{"compound": "titanium(IV) oxide", "space_group": "Pnma", "method": "SevenNet-0 (machine-learned potential)", "volume of the conventional unit cell (Z = 4) [Å³]": 203.9}
{"compound": "marcasite-type cobalt dinitride", "method": "DFT (PBEsol)", "volume of the conventional unit cell [Å³]": 45.06, "number of atoms in the cell": 6}
{"compound": "ScCu₃", "space_group": "Fm-3m", "method": "BEEF-vdW", "volume of the conventional unit cell (Z = 4) [Å³]": 235.9}
{"compound": "Hf₃SbN", "space_group": "Pm-3m", "method": "TM", "volume of the conventional unit cell [Å³]": 86.85, "number of formula units Z": 1, "volume per atom [Å³]": 17.37}
{"compound": "BiSbIn2O6", "space_group": "R3", "method": "hybrid DFT (HSE06)", "volume of the conventional unit cell (hexagonal axes) [Å³]": 457.8, "number of formula units Z": 3}
{"compound": "wurtzite aluminium arsenide", "space_group": "P6₃mc", "method": "GFN1-xTB (tight binding)", "volume of the conventional unit cell (Z = 2) [Å³]": 86.76}
{"compound": "RbKCd₂P₂", "space_group": "P-3m1", "method": "PET-OMat-S (machine-learned potential)", "volume of the conventional unit cell [Å³]": 180.4, "number of atoms in the cell": 6, "volume per atom [Å³]": 30.07}
{"compound": "HgGePAs", "space_group": "Cc", "method": "hybrid DFT (HSE06)", "volume of the conventional unit cell [Å³]": 379.2, "number of atoms in the cell": 16}